Calculated properties

Crystal & Theory & Conventional cell volume (4 atoms) [Å³] \\
\hline
fcc Ag & PBE+D3(BJ) & 67.48 \\